Calculated properties

cubic InRh₂Fe (Fm3̄m, #225) / PBEsol+DMFT / maximum dynamically screened moment of a d shell in the paramagnetic state: 3.029 μ_B / maximum equal-time d-shell moment: 3.144 μ_B
cubic Co₂Ni (Fd3̄m, #227), in the RhCo₂ lattice / PBEsol+DMFT / maximum dynamically screened moment of a d shell in the paramagnetic state: 1.044 μ_B / maximum equal-time d-shell moment: 1.665 μ_B / quasi-particle mass in units of the bare band mass: 2.943
Cu2MnSiS4 (I-42m), (100) surface, 7.9 Å film / PBEsol+DMFT / maximum dynamically screened moment of a d shell in the paramagnetic state: 4.653 μ_B / maximum equal-time d-shell moment: 4.691 μ_B
orthorhombic VZn₂O₄ (Imma, #74) / PBEsol+DMFT / maximum dynamically screened moment of a d shell in the paramagnetic state: 0.996 μ_B / maximum equal-time d-shell moment: 1.544 μ_B
orthorhombic Co₄Ir₂Fe (Amm2, #38) / PBEsol+DMFT / maximum dynamically screened moment of a d shell in the paramagnetic state: 2.203 μ_B / maximum equal-time d-shell moment: 2.606 μ_B
rhombohedral Ga₃RuCaLi (R3m, #160), (0001)-plane biaxial strain: -1.5% / PBEsol+DMFT / maximum dynamically screened moment of a d shell in the paramagnetic state: 0.127 μ_B / maximum equal-time d-shell moment: 1.450 μ_B / quasi-particle mass in units of the bare band mass: 1.098
tetragonal Ni₂LaP₂ (I4/mmm, #139), at p = 2.5 GPa / PBEsol+DMFT / maximum dynamically screened moment of a d shell in the paramagnetic state: 0.034 μ_B / maximum equal-time d-shell moment: 0.980 μ_B / quasi-particle mass in units of the bare band mass: 1.173
trigonal Fe₂Ti₃Zr₆Hf₃Se₄ (P31m, #157) / PBEsol+DMFT / maximum dynamically screened moment of a d shell in the paramagnetic state: 0.284 μ_B / maximum equal-time d-shell moment: 1.782 μ_B / quasi-particle mass in units of the bare band mass: 1.168
monoclinic HfTiNaTe₄ (Cm, #8), in the NaCrHfTe₄ lattice / PBEsol+DMFT / maximum dynamically screened moment of a d shell in the paramagnetic state: 0.615 μ_B / maximum equal-time d-shell moment: 1.611 μ_B / quasi-particle mass in units of the bare band mass: 1.495
tetragonal CuCoRuTi₃ (I4/mmm, #139), ordered I4/mmm structure with 80% unlike-atom pairs / PBEsol+DMFT / maximum dynamically screened moment of a d shell in the paramagnetic state: 0.418 μ_B / maximum equal-time d-shell moment: 1.635 μ_B / quasi-particle mass in units of the bare band mass: 1.373
rhombohedral FeMn₃Hf₂ (R3̄m, #166), ε_[0001] = +2%, uniaxial / PBEsol+DMFT / maximum dynamically screened moment of a d shell in the paramagnetic state: 0.755 μ_B / maximum equal-time d-shell moment: 2.155 μ_B / quasi-particle mass in units of the bare band mass: 1.785
rhombohedral CrCs₄GeBr₁₂ (R3̄m, #166), ε = +3% along [0001], all other strain components zero / PBEsol+DMFT / maximum dynamically screened moment of a d shell in the paramagnetic state: 3.048 μ_B / maximum equal-time d-shell moment: 3.294 μ_B
tetragonal Co₂SrP₄ (I4/mmm, #139) / PBEsol+DMFT / maximum dynamically screened moment of a d shell in the paramagnetic state: 0.163 μ_B / maximum equal-time d-shell moment: 1.350 μ_B / quasi-particle mass in units of the bare band mass: 1.255
tetragonal Fe₃WSi₂ (P4/mmm, #123), at p = 3 GPa / PBEsol+DMFT / maximum dynamically screened moment of a d shell in the paramagnetic state: 0.168 μ_B / maximum equal-time d-shell moment: 1.640 μ_B / quasi-particle mass in units of the bare band mass: 1.256
orthorhombic V₃B₄ (Immm, #71) / PBEsol+DMFT / maximum dynamically screened moment of a d shell in the paramagnetic state: 0.092 μ_B / maximum equal-time d-shell moment: 1.763 μ_B / quasi-particle mass in units of the bare band mass: 1.182
Nb2SnReSe8 (Cm), +1.5% uniaxial strain along [010] / PBEsol+DMFT / maximum dynamically screened moment of a d shell in the paramagnetic state: 0.166 μ_B / maximum equal-time d-shell moment: 1.705 μ_B / quasi-particle mass in units of the bare band mass: 1.093